Q: What does r2SCAN+D3(BJ) give for monoclinic Mo2S3Te [Pm, no. 6]?
A: The cell volume V is 119.5 Å³ and the number of formula units Z is 1.

Q: What does PET-OMat-S (machine-learned potential) give for monoclinic Sn4Hf3GeN8 [Pm, no. 6]?
A: The cell volume V is 265.8 Å³, the number of atoms in the cell is 16 and the volume per atom is 16.61 Å³.

Q: What does MACE-MPA-0 (machine-learned potential) give for monoclinic Ta3PdSi3 [C2/m, no. 12]?
A: The cell volume V is 423.8 Å³ and the number of atoms in the cell is 28.

Task: estimate the rVV10 result for HfPdS4 [P2/m].
Answer: cell volume V 125.3 Å³ and number of atoms in the cell 6

Task: estimate the r2SCAN result for Rb2InGaH4 [Pmma].
Answer: cell volume V 350.1 Å³ and number of formula units Z 2

Task: estimate the GFN1-xTB (tight binding) result for monoclinic Si2GeSn [Cm, no. 8].
Answer: cell volume V 389.5 Å³ and number of formula units Z 4

Q: What does r2SCAN give for Hf2Nb5Co [P4/mmm]?
A: The cell volume V (8 atoms) is 143.7 Å³.

Q: What does r2SCAN+U give for orthorhombic Co8(TeO4)(SO4)7 [Cmm2, no. 35]?
A: The cell volume V (Z = 2) is 1100 Å³.